Computed values

According to LDA, W4TeSe7 (No. 8) (remark: doubtful: it includes the strain energy of another functional's geometry) has an energy relative to the composition-weighted average of WSe2 and WTe2 in their P63/mmc forms of 8.480 meV per atom.